Simulation summary

Compound, Space group, Case, Method, Charge-state +1 formation energy (EF at the VB maximum) [eV], Charge-state 0 formation energy (EF at the VB maximum) [eV], Charge-state -1 formation energy (EF at the VB maximum) [eV]
RbBe2P3O10, C2/c, "chlorine substitutional on oxygen, Wyckoff site 8f, x = 0.17, y = 0.07, z = 0.86, optimal growth conditions for forming this defect", r2SCAN with HSE06 band edges, -1.80, 3.21, 7.60